compound & symmetry & functional & remark & result \\
\hline
Al35SnAs36 & P-3m1 & r2SCAN & - & theoretical density 4.75 g/cm^3; formation energy with respect to competing phases 320 meV per atom; cohesive energy 3.52 eV/atom; DOS at the Fermi level 0.14 per eV per atom \\
amorphous Fe$_{43}$Co$_{37}$Ta$_{20}$ (at.%) & - & r2SCAN & a learned potential made the glass & density (d) 10.71 g/cm^3; mean number of nearest neighbours 12.6; average nearest-neighbor bond length 2.630 Å; per-atom formation energy 0.0669 eV/atom \\
amorphous Al62Y31La7 oxide & - & r2SCAN+rVV10 & a learned potential made the glass & mass per unit volume 4.13 g/cm^3 \\
TaO(AsO$_4$) & Pnma, no. 62 & r2SCAN & - & theoretical density 5.05 g/cm^3; formation energy with respect to competing phases 9 meV per atom; cohesive energy 5.79 eV/atom \\
Ti$_2$RhPtAl$_2$ & P-6m2, no. 187 & r2SCAN & - & theoretical density 8.27 g/cm^3 \\
Ca2Pt2Ge & C2/c & LDA & - & theoretical density 9.04 g/cm^3; formation energy with respect to competing phases -26 meV per atom; DOS at the Fermi level 0.50 per eV per atom \\
amorphous (Ta$_2$O$_5$)$_{0.94}$(Ga$_2$O$_3$)$_{0.06}$ & - & r2SCAN+rVV10 & a learned potential made the glass & mass per unit volume 7.12 g/cm^3 \\
BiGa$_2$Se$_4$ & P4/nnc, no. 126 & r2SCAN+rVV10 & - & theoretical density 5.85 g/cm^3; formation energy with respect to competing phases -29 meV per atom; cohesive energy 3.40 eV/atom \\